Computed values

monoclinic Gd₃BiO₃(100) on a hexagonal Si₃N₄(101̄0) substrate / r2SCAN+rVV10 with HSE06 band edges (remark: 4f levels left out) / valence offset (film less substrate): 3.18 eV / conduction offset (film less substrate): -1.99 eV
monoclinic Al₂O₃(100) on a cubic GaAs(110) substrate, fit 2 / r2SCAN+rVV10 with HSE06 band edges / valence offset (film less substrate): -2.32 eV / conduction offset (film less substrate): 3.01 eV; vs experiment: the interface of GaAs with Al2O3: valence band offset 3.67 eV (GaAs's edge is the higher, film, HR-XPS core-level), conduction band offset 2.09 eV (Al2O3's edge is the higher, (100) face, ALD film on S-passivated n-GaAs, XPS and energy loss)
InSe(0001) (P6̄m2) on a cubic InP(111)B substrate / r2SCAN+rVV10 with HSE06 band edges / valence offset (film less substrate): -0.786 eV / conduction offset (film less substrate): -1.07 eV
Fm-3m PbS(110) on R-3c PrAlO3(11-20) / r2SCAN+rVV10 with HSE06 band edges (remark: 4f levels left out) / valence offset (film less substrate): 2.67 eV
monoclinic As₂Te₃(001) on an orthorhombic Cu₃AsS₄(010) substrate / r2SCAN+rVV10 with HSE06 band edges / valence offset (film less substrate): 0.514 eV / conduction offset (film less substrate): 0.209 eV
cubic AlP(110) on a tetragonal ZnSnP₂(110) substrate, fit 4 / r2SCAN+rVV10 with HSE06 band edges (remark: this method missed its lab check) / valence offset (film less substrate): -0.87 eV / conduction offset (film less substrate): -0.32 eV
cubic CdS(110) on a tetragonal AlGaAs₂(100) [zincblende (110)] substrate / r2SCAN+rVV10 (remark: not checked against measurements) / valence offset (film less substrate): -1.17 eV / conduction offset (film less substrate): -1.02 eV
trigonal MgCl₂(0001) on a tetragonal Si₃Ge(112) [diamond structure (110)] substrate / r2SCAN+rVV10 with HSE06 band edges / valence offset (film less substrate): -3.86 eV / conduction offset (film less substrate): 2.31 eV
HfO₂(010) (Pbca) on a rhombohedral Bi₂Te₂S(0001) substrate / r2SCAN+rVV10 with HSE06 band edges / valence offset (film less substrate): -2.83 eV / conduction offset (film less substrate): 2.94 eV
rhombohedral SrNiF₆(112̄0) on a tetragonal Ba₃In₂O₆(001) substrate / r2SCAN+rVV10 with HSE06 band edges / valence offset (film less substrate): -2.87 eV / conduction offset (film less substrate): -1.15 eV
P63mc ZnO(11-20) on I41/amd ScVO4(110) / r2SCAN+rVV10 with HSE06 band edges / valence offset (film less substrate): 1.38 eV / conduction offset (film less substrate): -0.234 eV
rhombohedral CdCN₂(112̄0) on a cubic CaF₂(110) substrate / r2SCAN+rVV10 with HSE06 band edges / valence offset (film less substrate): 4.09 eV / conduction offset (film less substrate): -1.81 eV
orthorhombic MgNb₂O₆(100) on a hexagonal GaN(112̄0) substrate / r2SCAN+rVV10 with HSE06 band edges / valence offset (film less substrate): -2.04 eV / conduction offset (film less substrate): -0.0601 eV
R-3m Ba3Nb2O8(01-12) on Pnma LaRhO3(001) / r2SCAN+rVV10 with HSE06 band edges / valence offset (film less substrate): -1.94 eV / conduction offset (film less substrate): 2.11 eV
tetragonal AgAlTe₂(110) on a tetragonal GeO₂(100) substrate / r2SCAN+rVV10 with HSE06 band edges / valence offset (film less substrate): 3.24 eV / conduction offset (film less substrate): 1.45 eV
cubic Y₂Ti₂O₇(110) on a cubic Lu₂Ti₂O₇(110) substrate / r2SCAN+rVV10 with HSE06 band edges / valence offset (film less substrate): -0.0882 eV / conduction offset (film less substrate): 0.142 eV
cubic HfO₂(110) on a monoclinic InTaO₄(010) substrate / r2SCAN+rVV10 with HSE06 band edges / valence offset (film less substrate): 1.00 eV / conduction offset (film less substrate): 1.07 eV
Pnma BaH2(001) on Fm-3m MgO(100) / r2SCAN+rVV10 with HSE06 band edges / valence offset (film less substrate): 1.13 eV / conduction offset (film less substrate): -1.68 eV
tetragonal CdSnAs₂(100) on a cubic AlSb(100) substrate, fit 2 / r2SCAN+rVV10 (remark: not checked against measurements) / valence offset (film less substrate): -0.12 eV / conduction offset (film less substrate): -1.38 eV
I4/mmm Ba4As2O(001) on R-3m NaN3(01-12) / r2SCAN+rVV10 with HSE06 band edges / valence offset (film less substrate): 2.96 eV / conduction offset (film less substrate): -1.14 eV
rhombohedral KLaO₂(101̄4) on a monoclinic BiVO₄(010) substrate / r2SCAN+rVV10 with HSE06 band edges / valence offset (film less substrate): 0.958 eV / conduction offset (film less substrate): 2.95 eV